DFT results

| Compound | Space group | Functional | Result |
|---|---|---|---|
| CoBa2HgO4 | No. 123 | PBEsol | cell volume V (8 atoms) 139.8 Å³; volume per atom 17.47 Å³ |
| LiGeBiTe3 | No. 156 | MACE-MPA-0 (machine-learned potential) | cell volume V (Z = 1) 176.2 Å³ |
| Nb8Ag2O21 | No. 12 | PBEsol | cell volume V 693.7 Å³; number of formula units Z 2 |
| B2AlAs3 | No. 119 | LDA | cell volume V 193.3 Å³; number of atoms in the cell 12 |
| Sn2Pb3SeTe4 | No. 107 | PET-OMat-S (machine-learned potential) | cell volume V (20 atoms) 672.1 Å³; volume per atom 33.60 Å³ |
| Sn4AlPd2 | No. 166 | r2SCAN | cell volume V (hexagonal axes) 461.4 Å³; number of atoms in the cell 21 |
| AgKC2 | No. 123 | LDA | cell volume V (4 atoms) 87.99 Å³ |
| Be3MgS4 | No. 121 | r2SCAN | cell volume V 260.6 Å³; number of formula units Z 2; volume per atom 16.29 Å³ |
| Zn2CuPd3 | No. 123 | r2SCAN | cell volume V 81.87 Å³; number of atoms in the cell 6 |
| VTi3La2O10 | No. 119 | r2SCAN | cell volume V 371.2 Å³; number of atoms in the cell 32; volume per atom 11.60 Å³ |
| SnGa2Ge2Te3 | No. 160 | r2SCAN+rVV10 | cell volume V (hexagonal axes, 24 atoms) 715.9 Å³ |
| La3YPSbBi2 | No. 6 | r2SCAN | cell volume V 262.3 Å³; number of atoms in the cell 8 |